First-principles data

Crystal & Space group & System & Method & Result \\
\hline
InGa5Te3Se3 & Cm, No. 8 & +0.5% equibiaxial strain in (001) & r²SCAN+D3(BJ) & hole mass (harmonic mean over directions) 0.432 m_e; energy relative to the unstrained cell 0.213 meV/atom; mean in-plane stress, positive in tension 0.338 GPa \\
CdCuO2 & I-42d, No. 122 & - & r2SCAN & volume 13.6 Å³ per atom \\